DFT results

[MACE-MPA-0+D3(BJ) (machine-learned potential)] K2CaSnO4 (P2/m): unit cell volume (8 atoms) = 120.1 Å³